Computed values

SevenNet-l3i5 (machine-learned potential) gives Cu2CaSiS4 (space group I-42m, #121) (under uniaxial strain of +1.6% in the [100] direction) a lowest zone-centre optic mode frequency (negative when imaginary) of 49.69 cm^-1. HSE06 gives AuMoTi2 (space group Fm-3m, #225) a lowest zone-centre optic mode frequency (negative when imaginary) of 166.3 cm^-1. EAM (force field) predicts that PdPt5Fe2 (space group I4/mmm) (remark: not the ground state) has a lowest zone-centre optic mode frequency (negative when imaginary) of 64.99 cm^-1. MACE-MPA-0 (machine-learned potential) gives Cd4HgSTe4 (space group R3m, #160) ((0001)-plane biaxial strain: +1.6%) a lowest zone-centre optic mode frequency (negative when imaginary) of 18.90 cm^-1. r²SCAN predicts that Zr2Si3C4Ge (space group I-4m2, #119) has a lowest zone-centre optic mode frequency (negative when imaginary) of 66.56 cm^-1. LDA gives CuZnSi (space group F-43m, #216) a lowest zone-centre optic mode frequency (negative when imaginary) of 142.6 cm^-1. r²SCAN predicts that FeZrCa2O6 (space group Fm-3m, #225) (cell parameters taken from Ba2ZrFeO6) has a lowest zone-centre optic mode frequency (negative when imaginary) of -176.2 cm^-1. GFN1-xTB (tight binding) gives NiSi2 (space group Fm-3m) (+2.25% biaxial strain in the (110) plane) a lowest zone-centre optic mode frequency (negative when imaginary) of 147.3 cm^-1. r²SCAN gives Al2Se2Te (space group I4_1md, #109) (under uniaxial strain of -3% in the [100] direction) a lowest zone-centre optic mode frequency (negative when imaginary) of 51.60 cm^-1, an average ε∞ of 5.412 and an orientationally averaged refractive index in the long-wavelength limit of 2.326. vdW-DF3-opt2 predicts that RuO4 (ruthenium tetroxide) (space group I-42m, #121) (at a pressure of 6 GPa) has a lowest zone-centre optic mode frequency (negative when imaginary) of 164.5 cm^-1. HSE06 predicts that PtCd2BaSi (space group I4mm, #107) has a lowest zone-centre optic mode frequency (negative when imaginary) of 73.57 cm^-1. r²SCAN gives Te (tellurium) (space group P3_121, #152) (under uniaxial strain of -0.5% in the [0001] direction) a lowest zone-centre optic mode frequency (negative when imaginary) of 81.67 cm^-1. PBEsol predicts that Al4N2PAs (space group I-4) has a lowest zone-centre optic mode frequency (negative when imaginary) of 150.1 cm^-1, a lattice thermal conductivity (κxx + κyy + κzz)/3 at 300 K of 35.22 W/m-K, a κL perpendicular to c at 300 K of 37.00 W/m-K, a lattice thermal conductivity in the c direction at 300 K of 31.66 W/m-K and an orientation-averaged phonon thermal conductivity at 300 K for isotopically pure material of 35.23 W/m-K. PBEsol gives GaO (gallium monoxide) (space group Imm2, #44) a lowest zone-centre optic mode frequency (negative when imaginary) of 138.6 cm^-1, an average ε∞ of 4.570 and an orientationally averaged refractive index in the long-wavelength limit of 2.138. PBEsol predicts that Bi2RbNaS4 (space group C2, #5) has a lowest zone-centre optic mode frequency (negative when imaginary) of 44.17 cm^-1. SevenNet-l3i5 (machine-learned potential) gives AgIn3As2Se2 (space group P-4m2) a lowest zone-centre optic mode frequency (negative when imaginary) of 32.38 cm^-1. r²SCAN predicts that ZnBe4Se5 (space group I-4m2, #119) has a lowest zone-centre optic mode frequency (negative when imaginary) of 71.11 cm^-1, an average ε∞ of 5.732, an orientationally averaged refractive index in the long-wavelength limit of 2.394 and a signed birefringence (nε − nω) of 0.013. PET-MAD-S 1.6+D3(BJ) (machine-learned potential) gives Y2CBr2 (space group R-3m, #166) (shear strain of +3.6% between the [11-20] and [0001] directions) a lowest zone-centre optic mode frequency (negative when imaginary) of 79.08 cm^-1. r²SCAN gives Ga4NP2Sb (space group Pmm2) a lowest zone-centre optic mode frequency (negative when imaginary) of 56.47 cm^-1. HISS predicts that BiLi4K2Sb (space group Pmm2, #25) has a lowest zone-centre optic mode frequency (negative when imaginary) of 65.90 cm^-1. MEAM (force field) predicts that alpha-Ti (space group P63/mmc) (+1% uniaxial strain along [11-20], other dimensions held) has a lowest zone-centre optic mode frequency (negative when imaginary) of 169.8 cm^-1. SevenNet-0+D3(BJ) (machine-learned potential) gives H3OBr (space group R3m, #160) a lowest zone-centre optic mode frequency (negative when imaginary) of 149.5 cm^-1. PBEsol gives CdPd7 (space group Fm-3m, #225) ([110] axis strained by +2.4%, remaining dimensions unchanged) a lowest zone-centre optic mode frequency (negative when imaginary) of 86.01 cm^-1. PET-MAD-S 1.6 (machine-learned potential) predicts that zinc-blende ZnS (space group F-43m) (-0.8% biaxial strain in the (110) plane) has a lowest zone-centre optic mode frequency (negative when imaginary) of 280.0 cm^-1, a lattice thermal conductivity (κxx + κyy + κzz)/3 at 300 K of 45.84 W/m-K and an orientation-averaged phonon thermal conductivity at 300 K for isotopically pure material of 53.39 W/m-K. Measurements on unstrained ZnS (zincblende, F-43m) find a thermal conductivity of 0.26 W/(cm K) (300 K).